Simulation summary

| formula | space group | system | method | remark | result |
|---|---|---|---|---|---|
| m-zirconium dioxide | - | pair made of Ca replacing Zr and an O vacancy (Ca_Zr–V_O) | HSE06 | the host may rearrange around Ca_Zr–v_O(+2); a lower state of Ca_Zr–v_O(+2) may be missing | metastable double donor level (+1/+2) above Ev 1.34 eV; metastable double donor level (+1/+2) below Ec 3.87 eV |
| theta-aluminum oxide | - | pair made of F replacing O and N replacing O (F_O–N_O) | HSE06 | - | metastable double acceptor level (−2/−1) above Ev 6.00 eV; metastable double acceptor level (−2/−1) below Ec 0.57 eV |
| IGZO (InGaZnO4) | P2/m | pair made of Sn replacing Ga and a Ga vacancy (Sn_Ga–V_Ga), long-range-ordered alloy | r2SCAN | the host may rearrange around Sn_Ga–v_Ga(+1) | metastable donor level (0/+1) above Ev -0.14 eV |
| m-hafnia | - | pair made of Mg replacing Hf and Sr replacing Hf (Mg_Hf–Sr_Hf) | r2SCAN | Mg_Hf–Sr_Hf(-4) may not be converged | metastable transition level (−4/−3) above Ev 1.60 eV |
| zinc-blende aluminum arsenide | F-43m | pair made of Si replacing Al and an As vacancy (Si_Al–V_As) | HSE06 | Si_Al–v_As can rearrange into a lower defect | metastable double donor level (+1/+2) above Ev 0.98 eV; metastable double donor level (+1/+2) below Ec 1.11 eV; metastable donor level (0/+1) above Ev 0.84 eV; metastable donor level (0/+1) below Ec 1.25 eV |
| zircon-type hafnium silicate | - | pair made of F replacing O and Y replacing Hf (F_O–Y_Hf) | HSE06 | - | metastable acceptor level (−1/0) above Ev 6.68 eV; metastable acceptor level (−1/0) below Ec 0.56 eV |
| beta-Si3N4 | P63/m | P on Si's site next to a vacancy of N | r2SCAN | P_Si–v_N can rearrange into a lower defect | metastable double donor level (+1/+2) above Ev 1.25 eV; metastable donor level (0/+1) above Ev 1.01 eV; metastable acceptor level (−1/0) above Ev 3.56 eV; metastable double acceptor level (−2/−1) above Ev 3.57 eV; metastable triple acceptor level (−3/−2) above Ev 3.33 eV |
| sphalerite zinc selenide | - | pair made of Li replacing Zn and N replacing Se (Li_Zn–N_Se) | HSE06 | the host may rearrange around Li_Zn–N_Se(+1) | metastable donor level (0/+1) above Ev 0.39 eV; metastable donor level (0/+1) below Ec 2.02 eV |